We ran r²SCAN+rVV10 on ZnInGaTe4 [I-4] and found that its modulus of rigidity is 19.2 GPa, its E-modulus is 48.3 GPa, its Poisson's coefficient ν is 0.26, its calculated density is 5.64 g/cc, its bulk modulus under hydrostatic loading is 33.6 GPa and its universal anisotropic index is 0.89.